Simulation summary

With r²SCAN, we obtain for Ag2BiS3 (P-1) a formation enthalpy of -0.20 eV atom⁻¹. Calculations on BaSr3O4 (Pm-3m) with PBE0 yield a formation enthalpy of -2.70 eV atom⁻¹. Calculations on Sn₃ZnO₄ (Amm2) with r²SCAN+D3(BJ) yield a formation enthalpy of -1.34 eV atom⁻¹. Calculations on BaLa₂Zn₃ (P4/mmm) with HSE06 (remark: doubtful: it includes the strain energy of another functional's geometry) yield a formation enthalpy of -0.27 eV atom⁻¹. Calculations on Cs₂AuIrCl₆ (Fm3̄m) with LDA (remark: doubtful: it includes the strain energy of another functional's geometry) yield a formation enthalpy of -1.29 eV atom⁻¹. Calculations on HgSn₃SbAs (P2₁/m) with PBEsol yield a formation enthalpy of -0.02 eV atom⁻¹. With r²SCAN+rVV10, we obtain for MgSn₃Cl₈ (C222) a formation enthalpy of -1.38 eV atom⁻¹. With rSCAN, we obtain for HfScLiCuSn4 (Pmm2) (remark: doubtful: it includes the strain energy of another functional's geometry) a formation enthalpy of -0.32 eV atom⁻¹. Calculations on Nb₅Ru₆Pt (Immm) with r²SCAN yield a formation enthalpy of -0.31 eV atom⁻¹. With PBEsol, we obtain for Au₂ZnAsS₄ (I4̄2m) a formation enthalpy of -0.07 eV atom⁻¹. Calculations on Sc₈Te₃S₅Se₂ (P1) with r²SCAN yield a formation enthalpy of -1.87 eV atom⁻¹. With r²SCAN, we obtain for Zn2SiO4 (I-42d) a formation enthalpy of -2.25 eV atom⁻¹. In the lab, Zn2SiO4 (R-3) shows a formation enthalpy of -1636.7 kJ/mol (298 K). Calculations on Pt₂Ti₃Al₅ (P4/mmm) with PBEsol yield a formation enthalpy of -0.65 eV atom⁻¹. With r²SCAN, we obtain for NdOsO₄ (Pna2₁) a formation enthalpy of -2.26 eV atom⁻¹. Calculations on Fr₂TlCeF₆ (Fm3̄m) with r²SCAN+U yield a formation enthalpy of -3.28 eV atom⁻¹. Calculations on Sc2GeTe (R3m) with r²SCAN yield a formation enthalpy of -1.11 eV atom⁻¹. With r²SCAN, we obtain for CsRbH₂Te₂ (P2₁/m) (2 + 2 superlattice) a formation enthalpy of -0.66 eV atom⁻¹. With PBEsol, we obtain for silver(I) chloride (AgCl) (P4₂/mnm) a formation enthalpy of -0.39 eV atom⁻¹. Experiment gives AgCl (Fm-3m) a formation enthalpy of -127 kJ/mol, or -0.6581 eV/atom (298.15 K). Calculations on Ba₃Ta₂N₅F₂ (I4/mmm) with r²SCAN yield a formation enthalpy of -1.93 eV atom⁻¹. Calculations on LiTi₃N₄ (Cmmm) with r²SCAN yield a formation enthalpy of -1.72 eV atom⁻¹. Calculations on ScRuRhGa (F-43m) with MS0 yield a formation enthalpy of -0.76 eV atom⁻¹. Calculations on LiMgCu12Al2 (Imm2) with r²SCAN yield a formation enthalpy of -0.13 eV atom⁻¹. Calculations on Na₃Tl₂Br₅ (C2/m) with mBEEF (remark: doubtful: it includes the strain energy of another functional's geometry) yield a formation enthalpy of -1.50 eV atom⁻¹. With r²SCAN, we obtain for In₂Ti₂O₇ (C2/m) a formation enthalpy of -2.62 eV atom⁻¹. With r²SCAN+rVV10, we obtain for La₆Ge₂BiTe₃ (C2/m) a formation enthalpy of -1.54 eV atom⁻¹. Calculations on Y2Ag5 (Ibam) with r²SCAN yield a formation enthalpy of -0.23 eV atom⁻¹. With LDA, we obtain for Ba₄SeTe₃ (Cmmm) (remark: doubtful: it includes the strain energy of another functional's geometry) a formation enthalpy of -1.84 eV atom⁻¹. With HSEsol, we obtain for Cs₄AuInSn₃ (P1) a formation enthalpy of -0.29 eV atom⁻¹. Calculations on ScZrTiOs₂Ir (P4mm) with r²SCAN yield a formation enthalpy of -0.77 eV atom⁻¹. With PBEsol, we obtain for CsRbAuBr₄ (Pmmm) a formation enthalpy of -1.21 eV atom⁻¹. With PET-MAD-S 1.6 (machine-learned potential), we obtain for RaSr₂Hg₆As₆ (P3̄1m) a formation enthalpy of -0.45 eV atom⁻¹. Calculations on Sc₄GeS₃ (I4/mmm) with r²SCAN yield a formation enthalpy of -1.86 eV atom⁻¹.